Calculated properties

Task: estimate the r2SCAN result for MnCo₅Al₄ in P4/mmm.
Answer: site-projected magnetic moment of Mn 3.17 μ_B

Q: What does r2SCAN give for Ta₄FeSi in P4/mcc?
A: The NN Fe–Fe separation is 2.47 Å, the NN Si–Si separation is 2.47 Å and the Ta–Fe nearest-neighbor distance is 2.60 Å.

Q: What does r2SCAN give for YPtZnAl₂ in I4mm?
A: The calculated SOC-corrected band gap is 0.00 eV.

Q: What does PBEsol give for EuC6 in P63/mmc?
A: The current-weighted carrier mean free path ℓ (300 K) is 4.5 nm and the absolute value of the transport spin polarization is 0.0 %.

Task: estimate the r2SCAN result for RbAlTiO₄ in Pna2₁.
Answer: rubidium 4p occupation number per atom 6.0, occupied Rb 4p band center relative to the valence band maximum -8.60 eV, aluminum 3p occupation number per atom 0.7, occupied Al 3p band center relative to the valence band maximum -2.66 eV, titanium 3d occupation number per atom 2.1 and occupied Ti 3d band center relative to the valence band maximum -2.31 eV

Q: What does r2SCAN give for TaRhIrPd in Pmmm?
A: The ρλ product along the least favorable axis is 12.1 ×10⁻¹⁶ Ω m².

Q: What does r2SCAN give for PtCuAl₃ in P2₁/m?
A: The 5d-projected local density of states at the Fermi level per eV per platinum atom is 0.16, the 3d-projected local density of states at the Fermi level per eV per copper atom is 0.087 and the 3p-projected local density of states at the Fermi level per eV per aluminum atom is 0.27.

Q: What does r2SCAN+U give for clinopyroxene CaFeGe₂O₆?
A: The average spin moment per Fe atom including induced moments is 4 μ_B.